When YInHfTe5 (P3m1) is calculated with r2SCAN+rVV10, the magnetic moment per formula unit is 0.00 μB.
We ran PW91 on MnCoNi6 (P4/mmm) and found that its total magnetic moment per formula unit is 8.93 μB.
When Li4NiFe3O8 (C2/m) is calculated with r2SCAN+U, the magnetic moment is 0.00 μB/formula unit.
When LuYF6 (P-1) is calculated with r2SCAN, the net moment per formula unit is 0.00 μB.
When LiBF4 (lithium fluoroborate) (Cmcm) is calculated with r2SCAN+rVV10, the magnetic moment is 0.00 μB per formula unit.
We ran r2SCAN on VMn2Si (P4/mmm) (remark: doubtful; another spin order may be lower) and found that its magnetic moment per formula unit is 0.98 μB.
We ran r2SCAN on EuBeF4 (I41/amd) (remark: the magnetic order is undecided) and found that its magnetic moment is 7.00 μB per formula unit.
We ran r2SCAN+rVV10 on Tl3CrSb2Se6 (C2/m) and found that its net moment is 3.0 μB/formula unit.
We ran LDA on L10 CoNi (P4/mmm) and found that its magnetic moment per formula unit is 2.20 μB.
When Ti3Ta (Imm2) is calculated with r2SCAN, the magnetic moment is 0.00 μB per formula unit.
We ran r2SCAN on Hf2CrMn2Fe (C2/m) (remark: doubtful; another spin order may be lower) and found that its net magnetic moment is 3.91 μB/formula unit.
When NbMo4 (R-3m) is calculated with r2SCAN, the magnetic moment per formula unit is 0.00 μB.
We ran DD-RSH-CAM on ZnMnF6 (P312) (remark: another spin order may be lower) and found that its magnetic moment per formula unit is 3.00 μB.
When MnTi3O7 (P-1) is calculated with r2SCAN, the total magnetization is 0.00 μB per formula unit.
When CdCoC4N4Se4 (I-4) is calculated with HSE06 (remark: another spin order may be lower), the net moment per formula unit is 3.00 μB.
When Cs2YbCdF6 (Fm-3m) is calculated with r2SCAN, the total spin moment per formula unit is 0.00 μB.
We ran r2SCAN on SbSi31O64 (C2) (remark: the magnetic order is undecided) and found that its net magnetic moment is 1.00 μB per formula unit.
When Ca3Ag2Si4 (Pbam) is calculated with r2SCAN, the total spin moment is 0.00 μB per formula unit.
We ran r2SCAN on Sc5TiAg4 (P4/mmm) and found that its total magnetic moment per formula unit is 0.00 μB.
We ran r2SCAN+rVV10 on SbF3 (R3m) and found that its magnetic moment is 0.00 μB/formula unit.
We ran r2SCAN+U on Mn3F8 (Cmmm) and found that its total magnetization is 13.00 μB per formula unit.
When MnRu2Ga (R-3m) is calculated with HSE06, the total spin moment per formula unit is 0.00 μB.
When SnPBr (P3m1) is calculated with r2SCAN+rVV10, the total magnetic moment per formula unit is 0.00 μB.
We ran r2SCAN+SOC on MnCo2Al (Fm-3m) and found that its net moment per formula unit is 4.16 μB.